{"compound": "Au3Ag4", "space_group": "Immm, orthorhombic", "method": "r2SCAN meta-GGA", "formation energy [eV per atom]": -0.07}
{"compound": "Fe4Ni6Pt3", "space_group": "I-43m, cubic", "method": "r2SCAN meta-GGA", "formation energy [eV per atom]": -0.07}
{"compound": "Ba2TaO4", "space_group": "I4/mmm, tetragonal", "method": "r2SCAN meta-GGA", "formation energy [eV per atom]": -3.05}
{"compound": "Hf2FeCu3Al2", "space_group": "P3m1, trigonal", "method": "PET-OMat-S (machine-learned potential)", "formation energy [eV per atom]": -0.29}
{"compound": "C27H29NO6S", "space_group": "P1, triclinic", "method": "r2SCAN+rVV10", "formation energy [eV per atom]": -0.18}
{"compound": "NiP2O7", "space_group": "R-3, rhombohedral", "method": "r2SCAN+U", "formation energy [eV per atom]": -1.81}
{"compound": "Ba2GeO4", "space_group": "P21/c, monoclinic", "method": "r2SCAN meta-GGA", "formation energy [eV per atom]": -2.72}
{"compound": "kesterite Ag2ZnSnTe4", "method": "r2SCAN+rVV10", "formation energy [eV per atom]": -0.23}
{"compound": "YPdTeO6", "space_group": "P-31c, trigonal", "method": "r2SCAN meta-GGA", "formation energy [eV per atom]": -1.73}
{"compound": "Sr3ZnSb2O9", "space_group": "P-3m1", "method": "r2SCAN meta-GGA", "formation energy [eV per atom]": -2.32}
{"compound": "Co2Pd", "space_group": "I4/mmm, tetragonal", "method": "r2SCAN meta-GGA", "formation energy [eV per atom]": 0.04}
{"compound": "ZrSnTe", "space_group": "P4/nmm, tetragonal", "method": "r2SCAN meta-GGA", "formation energy [eV per atom]": -0.78}
{"compound": "GaBP2", "space_group": "P3m1, trigonal", "method": "optB88-vdW", "formation energy [eV per atom]": -0.17}
{"compound": "Mg6LaTi", "space_group": "P4/mmm", "method": "TPSS", "remark": "not the ground state", "formation energy [eV per atom]": 0.07}
{"compound": "Mg3(BO3)2", "space_group": "Pnnm", "method": "r2SCAN meta-GGA", "formation energy [eV per atom]": -2.88}
{"compound": "InGa3Sb2As2", "space_group": "C2, monoclinic", "method": "r2SCAN+rVV10", "formation energy [eV per atom]": -0.29}